{"compound": "Ni₁₀Pd₄CoFe", "space_group": "C2/m, monoclinic", "system": "uniaxial strain ∥ [010]: -1%", "method": "DFT (PBEsol)", "longest Ni–X distance (X = first-shell neighbor) [Å]": 2.609, "mean lateral strain ε_lat [%]": 0.357}